[SevenNet-l3i5 (machine-learned potential)] PbTiAs₂O₈ [C2/m, monoclinic], +4.5% (010) biaxial strain: volume = 16 Å³ per atom